First-principles data

NbCoGa (P63/mmc) / r2SCAN / R(450 nm) 53 % / R(550 nm) 59 % / R(633 nm) 60 % / R(650 nm) 60 %
ordered Mg0.25Zn0.75S (P-43m), N on the S site (N_{S}) / r2SCAN with HSE06 band edges / zero-phonon line for electron capture in charge state 0 2.78 eV / relaxation energy for electron capture in charge state 0 0.47 eV / avg. phonon energy (e⁻ capture at q = 0) 41 meV / lower-bound Huang-Rhys factor for capture of an electron by the defect with charge 0 11.5 / classical barrier for electron capture by multiphonon emission at a center of charge 0 2.83 eV / PL band maximum ħω_max for radiative capture of a CBM electron in charge state 0 2.31 eV
La2MnIr4P3 (P-4m2) / r2SCAN / C11 267 GPa / C12 139 GPa / C13 130 GPa / C33 284 GPa / C44 93.7 GPa / C66 91.5 GPa
stannite GaZn2CuSe4 (I-42m) / HSE06 / computed minimum direct energy gap 1.76 eV / computed Eg^SOC 1.68 eV / mass density 5.31 g cm⁻³ / decomposition energy (negative if stable) 3 meV per atom
Bi2Ba5O2(101) (P4/mmm) / r2SCAN+rVV10 / E_surf 0.60 J/m²
CrTl2NaF6 (Fm-3m) / r2SCAN+U / computed band-gap energy 3.52 eV
TlPd6Zr (P4/mmm) / r2SCAN / rigidity modulus 65 GPa / Young's modulus 171 GPa
GaPtSr2 (R3m) / r2SCAN+rVV10 / resistivity × MFP, worst axis 19.1 ×10⁻¹⁶ Ω m²
PtK2RbO4 (I-4m2) / r2SCAN / maximum local spin magnetic moment μ_spin within a sphere 0.85 Bohr magnetons
In2Ra2O5 (Ima2), Ra vacancy (V_{Ra}) / r2SCAN with HSE06 band edges / zero-phonon line for electron capture in charge state -1 1.20 eV / relaxation energy for electron capture in charge state -1 0.79 eV / avg. phonon energy (e⁻ capture at q = -1) 40 meV / lower-bound Huang-Rhys factor for capture of an electron by the defect with charge -1 19.9 / classical barrier for electron capture by multiphonon emission at a center of charge -1 0.05 eV
CdYb2Sb2 (Cmc2_1) / r2SCAN+rVV10 / computed band-gap energy 0.00 eV
Y6Rh5Ag (Immm) / r2SCAN / yttrium 4d density of states at the Fermi energy per eV per yttrium atom 0.43 / rhodium 4d density of states at the Fermi energy per eV per rhodium atom 0.44 / silver 4d density of states at the Fermi energy per eV per silver atom 0.063
Ni2SrF6(2-1-12) (P-31m) / r2SCAN / E_surf 0.64 J/m²
KSnFI2 (P21/m) / rVV10 / lowest zone-centre optic mode frequency (negative when imaginary) 32.64 cm⁻¹
Al3SbAs2 (P-3m1) / RPA@r2SCAN / ΔHf -0.23 eV per atom
NbTa4CN4 (P3m1) / HSE06 / DOS within ~0.2 eV of EF 0.180 states/eV per atom